When 1L-mercuric iodide/1L-GeBi2Te4 is calculated with r2SCAN+rVV10, the areal binding energy is 10.32 meV/Å² and the interlayer spacing is 3.639 Å.